CoIn2GeO6 in R3 by r2SCAN+U -> elastic stiffness C11 318 GPa, elastic stiffness C12 162 GPa, elastic stiffness C13 100 GPa, elastic stiffness C33 226 GPa, elastic stiffness C44 63.9 GPa, elastic stiffness C14 14.4 GPa
P1 Pd1 Sn1 in P21/c by r²SCAN -> elastic stiffness C11 127 GPa, elastic stiffness C12 55.2 GPa, elastic stiffness C13 111 GPa, elastic stiffness C22 236 GPa, elastic stiffness C23 75.9 GPa, elastic stiffness C33 168 GPa
Pd1 Pt1 Zr2 in Pmn21 by r²SCAN -> elastic stiffness C44 28.3 GPa, elastic stiffness C55 72.6 GPa, elastic stiffness C66 66.3 GPa
Sc3NiAu2 in P4/mmm by r²SCAN -> elastic stiffness C11 163 GPa, elastic stiffness C12 86.7 GPa, elastic stiffness C13 96.1 GPa, elastic stiffness C33 163 GPa, elastic stiffness C44 46.9 GPa, elastic stiffness C66 44.8 GPa
In2 Mo1 O8 Te1 in Cmmm by r²SCAN -> elastic stiffness C44 60.9 GPa, elastic stiffness C55 110 GPa, elastic stiffness C66 29.9 GPa
In5 Sr1 in Cmmm by r²SCAN -> elastic stiffness C11 48.5 GPa, elastic stiffness C12 29.9 GPa, elastic stiffness C13 36.6 GPa, elastic stiffness C22 56.8 GPa, elastic stiffness C23 32.1 GPa, elastic stiffness C33 41.6 GPa
Ba3 O2 in I41md by r2SCAN+rVV10 -> elastic stiffness C11 36.9 GPa, elastic stiffness C12 5.9 GPa, elastic stiffness C13 15.2 GPa, elastic stiffness C33 31.3 GPa, elastic stiffness C44 6.5 GPa, elastic stiffness C66 3.1 GPa
Ca1 F1 N1 in C2/m by r²SCAN -> elastic stiffness C44 23.5 GPa, elastic stiffness C55 45.8 GPa, elastic stiffness C66 38.9 GPa, elastic stiffness C15 3.1 GPa, elastic stiffness C25 1.7 GPa, elastic stiffness C35 3.5 GPa
Au1 Ca1 Sn1 in Imm2 by r²SCAN -> elastic stiffness C11 141 GPa, elastic stiffness C12 29.7 GPa, elastic stiffness C13 63.0 GPa, elastic stiffness C22 75.4 GPa, elastic stiffness C23 33.4 GPa, elastic stiffness C33 134 GPa
O5 Se1 W1 in Cc by r²SCAN -> elastic stiffness C46 -12.6 GPa
C10H28Co2N2O18 in P-1 by r2SCAN+U+rVV10 -> elastic stiffness C24 9.7 GPa, elastic stiffness C25 2.2 GPa, elastic stiffness C26 -0.7 GPa, elastic stiffness C34 10.4 GPa, elastic stiffness C35 -0.1 GPa, elastic stiffness C36 1.5 GPa
ZrGe2 in Fddd by r²SCAN -> elastic stiffness C44 63.2 GPa, elastic stiffness C55 86.0 GPa, elastic stiffness C66 90.0 GPa
Ag2 S4 Sr1 Ti1 in I222 by r²SCAN -> elastic stiffness C11 85.2 GPa, elastic stiffness C12 40.5 GPa, elastic stiffness C13 37.7 GPa, elastic stiffness C22 56.5 GPa, elastic stiffness C23 33.5 GPa, elastic stiffness C33 61.6 GPa
Ge1 Mo1 Ru1 in P-6m2 by r²SCAN -> elastic stiffness C11 437 GPa, elastic stiffness C12 271 GPa, elastic stiffness C13 92.4 GPa, elastic stiffness C33 485 GPa, elastic stiffness C44 74.5 GPa
Ir2 Si2 Y3 in Cmcm by r²SCAN -> elastic stiffness C44 60.0 GPa, elastic stiffness C55 76.7 GPa, elastic stiffness C66 55.0 GPa
Ti4GaSn in P-6m2 by r²SCAN -> elastic stiffness C11 227 GPa, elastic stiffness C12 101 GPa, elastic stiffness C13 41.8 GPa, elastic stiffness C33 255 GPa, elastic stiffness C44 59.7 GPa
Ir8 Mg1 in I4/mmm by r²SCAN -> elastic stiffness C11 552 GPa, elastic stiffness C12 159 GPa, elastic stiffness C13 202 GPa, elastic stiffness C33 534 GPa, elastic stiffness C44 208 GPa, elastic stiffness C66 144 GPa
Ge1 Sn3 Te4 in R3m by r2SCAN+rVV10 -> elastic stiffness C11 77.0 GPa, elastic stiffness C12 17.2 GPa, elastic stiffness C13 26.8 GPa, elastic stiffness C33 42.9 GPa, elastic stiffness C44 35.3 GPa, elastic stiffness C14 19.3 GPa
Ga3 La2 Pd2 in C2/m by r²SCAN -> elastic stiffness C44 46.1 GPa, elastic stiffness C55 28.5 GPa, elastic stiffness C66 24.2 GPa, elastic stiffness C15 15.4 GPa, elastic stiffness C25 -15.6 GPa, elastic stiffness C35 5.3 GPa
Al1 Fe1 Ga2 Ir2 Ti3 in Amm2 by r²SCAN -> elastic stiffness C11 273 GPa, elastic stiffness C12 99.1 GPa, elastic stiffness C13 107 GPa, elastic stiffness C22 313 GPa, elastic stiffness C23 143 GPa, elastic stiffness C33 315 GPa
Ag2 Ba1 Cu1 F8 in I-4 by r²SCAN -> elastic stiffness C16 10.8 GPa
BaGa3Cr9O19 in P63mc by r2SCAN+U -> elastic stiffness C11 357 GPa, elastic stiffness C12 146 GPa, elastic stiffness C13 123 GPa, elastic stiffness C33 229 GPa, elastic stiffness C44 97.3 GPa
BaMnMo2O8 in R-3 by r2SCAN+U -> elastic stiffness C15 -3.6 GPa
In1 Zr4 in Imma by r²SCAN -> elastic stiffness C11 143 GPa, elastic stiffness C12 55.5 GPa, elastic stiffness C13 81.9 GPa, elastic stiffness C22 171 GPa, elastic stiffness C23 61.4 GPa, elastic stiffness C33 149 GPa